Simulation summary

| formula | space group | theory | electron occupation of the 6s subshell per lead atom | mean energy of the filled lead 6s states measured from the valence band edge [eV] | electron occupation of the 6p subshell per lead atom | mean energy of the filled lead 6p states measured from the valence band edge [eV] | electron occupation of the 6d subshell per neptunium atom | mean energy of the filled neptunium 6d states measured from the valence band edge [eV] |
|---|---|---|---|---|---|---|---|---|
| Pb$_{2}$NpO$_{5}$ | Immm | r2SCAN+U | 1.8 | -5.54 | 0.9 | -3.11 | 1.7 | -3.66 |